First-principles data

DFT-r2SCAN run on YCoSi2 (Cmcm) finished: upshift of the highest-wavenumber Raman line at 1% compressive linear strain = 23.0 cm-1